compound & space group & method & remark & result \\
\hline
Cu2CaGeS2Te2 & Fmm2 & r²SCAN & - & volume of the conventional unit cell (Z = 4) 775.7 Å³; volume per atom 24.24 Å³ \\
rutile germanium dioxide & - & optPBE-vdW & - & volume of the conventional unit cell (Z = 2) 58.59 Å³ \\
monoclinic Zr$_4$Ir$_4$Si$_3$Ge & Pm & GGA-PBEsol & - & volume of the conventional unit cell 191.5 Å³; number of atoms in the cell 12 \\
Y2NiPdSi & Imm2 & GGA-PBEsol & - & cell volume (10 atoms) 184.6 Å³ \\
Si & Ia-3 & r²SCAN & - & unit cell volume 293.8 Å³; number of atoms in the cell 16 \\
tetragonal Ho$_2$Au$_3$ & I4/mmm & r²SCAN & - & volume of the unit cell (Z = 2) 213.1 Å³; volume per atom 21.31 Å³ \\
Tl2ZnBr8 & C2/m & r2SCAN+rVV10 & - & conventional cell volume 706.4 Å³; number of formula units Z 2 \\
tetragonal AuRhIn$_2$ & P4/mmm & LDA & - & conventional cell volume (4 atoms) 69.77 Å³ \\
rhombohedral Cs$_2$PbBi$_2$Te$_5$ & R3m & r2SCAN+rVV10 & - & unit-cell volume (hexagonal axes) 1178 Å³; number of atoms in the cell 30; volume per atom 39.27 Å³ \\
cubic LaScAgGa & F$\bar{4}$3m & PET-MAD-S 1.6 (machine-learned potential) & - & volume of the conventional unit cell (16 atoms) 376.4 Å³ \\
tetragonal Ca$_3$MgAg$_2$ & P4/mmm & PET-OMat-S (machine-learned potential) & - & conventional cell volume 165.4 Å³; number of formula units Z 1 \\
monoclinic HfTi$_3$O$_8$ & Cm & PET-OMat-S (machine-learned potential) & - & conventional cell volume (24 atoms) 308.9 Å³ \\
orthorhombic TmNiGe & Pnma & r²SCAN & - & unit-cell volume (Z = 4) 202.6 Å³; volume per atom 16.88 Å³ \\
orthorhombic NbZr$_3$C$_4$ & Pmmm & MACE-MPA-0 (machine-learned potential) & - & cell volume 101.7 Å³; number of formula units Z 1 \\
hexagonal SrPd$_4$Ga$_6$ & P$\bar{6}$m2 & r²SCAN & - & cell volume V (11 atoms) 191.1 Å³ \\
trigonal Cs$_2$Zr(PO$_4$)$_2$ & P$\bar{3}$m1 & r2SCAN+rVV10 & - & volume of the unit cell (Z = 1) 240.0 Å³ \\
tetragonal FePtAl$_2$ & P4/mmm & r²SCAN & - & unit-cell volume 54.12 Å³; number of formula units Z 1 \\
tetragonal TiMoGe$_2$ & P4mm & GGA-PBE & - & unit cell volume 62.99 Å³; number of formula units Z 1 \\
hexagonal Sc$_3$Zn$_4$Si$_2$ & P$\bar{6}$2m & r²SCAN & - & unit-cell volume (Z = 1) 147.7 Å³; volume per atom 16.41 Å³ \\
Li2ZnGeS4 & Pmn21 & PET-OMAD-S (machine-learned potential) & - & conventional cell volume (Z = 2) 313.2 Å³ \\
tetragonal MoFe$_3$GaAl & P4/nmm & r²SCAN & - & unit cell volume 309.6 Å³; number of atoms in the cell 24; volume per atom 12.90 Å³ \\
tetragonal CeRh$_2$Ge$_2$ & I4/mmm & r²SCAN & - & unit-cell volume (10 atoms) 182.0 Å³; volume per atom 18.20 Å³ \\
orthorhombic Ba$_4$MnO$_5$ & Cmc2$_1$ & r2SCAN+U & - & cell volume V (Z = 4) 792.0 Å³ \\
δ-hafnium dihydride & - & PET-MAD-S 1.6 (machine-learned potential) & - & unit-cell volume 104.2 Å³; number of formula units Z 4 \\
tetragonal BaAl$_2$HfO$_6$ & P4/mmm & LDA & - & volume of the unit cell 100.7 Å³; number of formula units Z 1 \\
rhombohedral gold(I) cyanide (AuCN) & R3m & vdW-DF-C09 & - & volume of the conventional unit cell (hexagonal axes) 148.6 Å³; number of formula units Z 3 \\
trigonal VNb$_3$CN$_3$ & P3m1 & GGA-PBEsol & - & cell volume 82.11 Å³; number of formula units Z 1 \\
monoclinic C$_{34}$H$_{28}$N$_4$ & C2/m & MACE-MPA-0+D3(BJ) (machine-learned potential) & - & volume of the unit cell (Z = 2) 1327 Å³ \\
La2Sn2Te & R-3m & PET-OMat-S (machine-learned potential) & - & unit cell volume (hexagonal axes) 487.8 Å³; number of formula units Z 3 \\
corundum-type V2O3 & R-3c & GGA-PBEsol & doubtful & cell volume (hexagonal axes) 280.9 Å³; number of atoms in the cell 30 \\
baddeleyite-type titanium dioxide & - & LDA & - & cell volume V (12 atoms) 111.1 Å³ \\
orthorhombic ZrVGe$_2$ & Immm & r²SCAN & - & volume of the unit cell (48 atoms) 801.6 Å³ \\